| Crystal | Symmetry | Theory | Refractive index at 589 nm (along b) | Refractive index at 589 nm (perpendicular to the ab plane) | Refractive index at 589 nm (along a) |
|---|---|---|---|---|---|
| monoclinic Sr2HgO2Br2 | C2/m, no. 12 | r2SCAN shifted to the HSE06 gap | 1.91 | 1.93 | 2.00 |